DFT results

Ge2Si3 [R-3m] | GFN1-xTB (tight binding) | unit cell volume (hexagonal axes) 687.6 Å³ | number of formula units Z 6
Nb<sub>3</sub>HfSi<sub>4</sub> [Pm] | PBE | cell volume V (8 atoms) 127.5 Å³
Re<sub>2</sub>RaO<sub>8</sub> [P-3m1] | r2SCAN+rVV10 | unit-cell volume (Z = 1) 200.1 Å³
Cs<sub>4</sub>Ga<sub>2</sub>NH<sub>4</sub>O<sub>2</sub>F<sub>7</sub> [P1] | HSE06 | volume of the unit cell (20 atoms) 350.6 Å³
Tm6Ni16Zn7 [Fm-3m] | r2SCAN | unit cell volume (Z = 4) 1644 Å³
HfZr3Se8 [P-4m2] | r2SCAN | volume of the conventional unit cell 288.2 Å³ | number of formula units Z 1
orthoferrite FeTmO<sub>3</sub> | HSE06 | volume of the unit cell (Z = 4) 218.2 Å³
CoThC [P4<sub>2</sub>/mmc] | r2SCAN | unit cell volume (6 atoms) 99.60 Å³ | volume per atom 16.60 Å³
PbTe<sub>3</sub> [P4/nmm] | r2SCAN+rVV10 | unit-cell volume (Z = 2) 263.0 Å³ | volume per atom 32.87 Å³
Ca<sub>2</sub>BN<sub>2</sub>Cl [Pnma] | r2SCAN | cell volume V 406.8 Å³ | number of formula units Z 4 | volume per atom 16.95 Å³
Al<sub>9</sub>Co<sub>2</sub>Eu [P6/mmm] | PET-OMat-S (machine-learned potential) | volume of the unit cell 208.9 Å³ | number of formula units Z 1
B3 ZnO | PBE | volume of the conventional unit cell (8 atoms) 99.73 Å³
Sn<sub>3</sub>HfSe<sub>8</sub> [P-3m1] | rev-vdW-DF2 | unit cell volume 312.6 Å³ | number of formula units Z 1
Sc2Nb3V2Mn8 [I-4] | r2SCAN | unit-cell volume (Z = 4) 913.8 Å³
Ni3Sn2Sb [P4/mmm] | PBEsol | unit cell volume (6 atoms) 96.35 Å³ | volume per atom 16.06 Å³
Pd<sub>2</sub>Ti<sub>3</sub>Zr [Amm2] | HSE06 | cell volume 203.4 Å³ | number of formula units Z 2 | volume per atom 16.95 Å³
Ga<sub>2</sub>Mo<sub>3</sub>B<sub>4</sub> [Immm] | r2SCAN | cell volume V (18 atoms) 191.0 Å³
Co4TiAl3 [Im-3m] | EAM (force field) | unit cell volume (Z = 2) 215.4 Å³
GaMg<sub>2</sub>AgS<sub>4</sub> [Pmn2<sub>1</sub>] | r2SCAN+rVV10 | unit cell volume (Z = 2) 351.0 Å³
CuS [F-43m] | MACE-MPA-0 (machine-learned potential) | cell volume (Z = 4) 144.1 Å³
Li<sub>3</sub>Na<sub>3</sub>TePo<sub>2</sub> [Imm2] | r2SCAN | unit cell volume 530.3 Å³ | number of formula units Z 2
IrCaKH<sub>6</sub> [F-43m] | r2SCAN | unit cell volume (36 atoms) 425.2 Å³ | volume per atom 11.81 Å³
GaAgSTe [I2<sub>1</sub>2<sub>1</sub>2<sub>1</sub>] | LDA | unit cell volume (16 atoms) 387.9 Å³
AlGaP<sub>2</sub> [P3m1] | r2SCAN | cell volume 81.57 Å³ | number of atoms in the cell 4 | volume per atom 20.39 Å³
LiGeSi3As4 [Pbam] | r2SCAN+rVV10 | cell volume V (Z = 4) 818.6 Å³
Cs2BaO2 [I-42d] | HSE06 | cell volume 549.8 Å³ | number of atoms in the cell 20 | volume per atom 27.49 Å³
Pd6AgAl2 [Fmmm] | MACE-MPA-0 (machine-learned potential) | unit cell volume (Z = 4) 549.5 Å³
GeSSe [P3m1] | rev-vdW-DF2 | volume of the unit cell (3 atoms) 64.99 Å³ | volume per atom 21.66 Å³
Se<sub>5</sub>S<sub>3</sub> [P1] | LDA | cell volume 195.0 Å³ | number of formula units Z 1
HgAsSe<sub>2</sub> [R-3m] | PBEsol | cell volume (hexagonal axes, 12 atoms) 267.3 Å³ | volume per atom 22.27 Å³
BiPO<sub>4</sub> [I4<sub>1</sub>/a] | r2SCAN | cell volume 281.7 Å³ | number of formula units Z 4
SnAs<sub>2</sub>O<sub>6</sub>F<sub>2</sub> [P-3m1] | rVV10 | cell volume (Z = 1) 162.3 Å³